According to r2SCAN meta-GGA, beta-Ga2O3 (cell and ions relaxed in r2SCAN+rVV10) (remark: of the electrons alone, at long wavelengths) has a real part of the refractive index of 1.94 and an optical anisotropy Δn of 0.0320. In experiments on it, the refractive index is 1.84 (single crystal, at 980 nm, lower of two values).
According to GGA-PBE, orthorhombic Li2GeO3 [Cmc21, #36] (remark: of the electrons alone, at long wavelengths) has a real part of the refractive index of 1.74 and an optical anisotropy Δn of 0.0479. Experimentally, it has a refractive index of 1.73 (orthorhombic, at 589 nm).
At the HSE06, of the electrons alone, at long wavelengths level, tetragonal WTiO5 [P4/nmm, #129] shows a real part of the refractive index of 2.054 and an optical anisotropy Δn of 0.307.
At the r²SCAN, of the electrons alone, at long wavelengths level, V2O5 [C2/m] shows a real part of the refractive index of 2.299 and an optical anisotropy Δn of 0.485. As measured, V2O5 (Pmmn) has a refractive index of 2.42.